formula	space group	system	functional	remark	result
Sc4CBi2N	P-3m1, #164	-	DFT-r2SCAN	-	principal component of the electric field gradient at the carbon site 0.58 ×10²¹ V/m²; quadrupole asymmetry parameter for carbon 0.00; principal component of the electric field gradient at the bismuth site -72.6 ×10²¹ V/m²; quadrupole asymmetry parameter for bismuth 0.00; magnitude of e²qQ/h at the Bi site 741 MHz; highest NQR transition frequency for Bi 124 MHz
lithium magnesium niobium oxide Li3Mg2NbO6	Fddd, #70	-	DFT-r2SCAN	-	magnitude of e²qQ/h at the Nb site 8.85 MHz; highest NQR transition frequency for Nb 1.42 MHz
corundum (Al2O3)	-	molybdenum in an interstitial position (Mo_i)	r²SCAN with HSE06 band edges	-	trap depth Ec − Et (0/2-) 0.58 eV
Nd3TaO7	Cmcm	-	r²SCAN shifted to the HSE06 gap	-	n(0) 2.05; clamped-ion dielectric permittivity ε(∞) 4.18; n(589 nm) 2.09; optical birefringence (λ → ∞) 0.023; Δn at 589 nm 0.025; reciprocal dispersive power 37
Sr2PbO4	Pbam	-	DFT-r2SCAN	-	phonon cut-off frequency ν_max 557 cm^-1; highest zone-center longitudinal optical phonon frequency 557 cm^-1; average phonon frequency 263 cm^-1; Debye temperature from the mean phonon frequency 504 K; largest gap in the phonon spectrum 0 cm^-1; zero-point energy 48.8 meV atom⁻¹
LiEu2CN2I3	Fd-3m, #227	-	r²SCAN shifted to the HSE06 gap	-	n(0) 2.01; clamped-ion dielectric permittivity ε(∞) 4.03; n(589 nm) 2.07; reciprocal dispersive power 21; photon energy at which the direct absorption coefficient reaches 1 μm⁻¹ 3.31 eV; calculated optical absorption onset relative to Eg 0.04 eV
Ga5N2P2As	F222, #22	-	DFT-PBEsol	doubtful: it relaxed to a cell whose proportions differ from the given one's by over 8%	V/N 16.5 Å³/atom
Sr2YTaO6	C2/m	-	DFT-r2SCAN	-	C44 69.1 GPa; C55 89.2 GPa; C66 55.4 GPa; C15 7.0 GPa; C25 -17.5 GPa; C35 -20.9 GPa
magnesium ruthenium germanide MgRuGe	I4mm, #107	99Ru Mössbauer spectroscopy	DFT-r2SCAN	-	Ru IS vs. Ru metal -0.53 mm/s; quadrupolar coupling constant at the Ru nucleus -0.31 mm/s; principal component of the electric field gradient at the ruthenium site -4.01 ×10²¹ V/m²; quadrupole asymmetry parameter for ruthenium 0.00
intermetallic DyZnAl	P6_3/mmc, #194	-	DFT-r2SCAN	-	λ_dip (reflectance) 480 nm; reflectance at the local minimum of the reflection spectrum 30 %
1T-VSe2	-	j: 0.9, double counting: fixed, bands: r2scan, kelvin: 600	r²SCAN+DMFT at 600 K with J = 0.9 eV and a fixed double counting	-	magnetic-ion contribution to the states at the poorer edge of the DMFT gap (0 if there is no gap or a wide band sets it) 0.00 %
ordered W0.5Mo0.5O3	R3m, #160	(0001) biaxial strain, ε = -0.5%	mTASK	-	calculated smallest valence-to-conduction band gap at the same k-point 2.964 eV
Sr6SeTe5	C2/m, #12	-	DFT-PBEsol	-	mean Sr-site bond distance (CN = 6) 3.271 Å
HgPSeS2	C2/m, #12	-	r²SCAN+D4	doubtful: it includes the strain energy of another functional's geometry	formation energy -0.27 eV per atom
Zr6GeAs3P2	C2/m	-	DFT-r2SCAN	-	bulk modulus B 128 GPa
iron titanium sulfide FeTi4S8	C2/m, #12	(001) face, top layer 2 S, then FeTi2	DFT-r2SCAN	-	E_vac − EF 5.07 eV